First-principles data

r²SCAN+U run on rhombohedral Ni2ScTaO6 (R3), at 600 K finished: lattice thermal conductivity within one 100 nm grain (a) = 3.1 W/(m K), lattice thermal conductivity within one 100 nm grain (b) = 3.1 W/(m K), lattice thermal conductivity within one 100 nm grain (c) = 3.1 W/(m K)
r²SCAN run on tetragonal Ni12InSn3 (P4/mmm) finished: field gradient Vzz (In) = 0.21 ×10²¹ V/m², field gradient's asymmetry (In) = 0.00, quadrupole coupling size (In) = 3.87 MHz, highest NQR line (In) = 0.646 MHz
HSE run on beta-Ga2O3 (C2/m), Fe on Ga's site next to S on O's site (remark: Fe_Ga–S_O(+6) may not be converged; the host may rearrange around Fe_Ga–S_O(+6); S_O(+4) may not be converged; the host may rearrange around S_O(+4)) finished: binding energy (positive if they attract) (Fermi level at the host's own trapped hole's level) = 0.47 eV
r²SCAN+rVV10 run on C4H4ClN3 (P21/c) finished: electrons per atom (filled shells, C 2p) = 2.5, band centre from the valence band top (filled shells, C 2p) = -5.62 eV, electrons per atom (filled shells, H 1s) = 0.6, band centre from the valence band top (filled shells, H 1s) = -6.89 eV, electrons per atom (filled shells, N 2p) = 3.6, band centre from the valence band top (filled shells, N 2p) = -4.63 eV
r²SCAN run on Na3CoO2 (P42/mnm) finished: elastic constant (C11) = 67.1 GPa, elastic constant (C12) = 47.2 GPa, elastic constant (C13) = 21.0 GPa, elastic constant (C33) = 80.5 GPa, elastic constant (C44) = 6.9 GPa, elastic constant (C66) = 31.8 GPa
r²SCAN run on monoclinic Cd2Hg4Zn6Te5Se7 (C2) finished: density = 6.394 g/cm³, mean distance to the nearest neighbour = 2.575 Å, lattice constant a = 8.573 Å, lattice constant b = 36.86 Å, lattice constant c = 6.061 Å, β of the conventional cell = 134.9 °
r²SCAN run on tetragonal Sc3Ni2Zn (P4/mmm) finished: plasma frequency = 4.93 eV, rms Fermi velocity = 5.03 ×10⁵ m/s, resistivity times mean free path = 10.6 ×10⁻¹⁶ Ω m², lowest plasma frequency = 3.45 eV, highest plasma frequency = 5.53 eV, resistivity times mean free path along best axis = 8.61 ×10⁻¹⁶ Ω m²
r²SCAN+rVV10 run on Cu(H2PO2)2 (Pbca) finished: density = 2.84 g/cm³, energy above competing phases = 176 meV/atom, cohesive energy = 3.95 eV/atom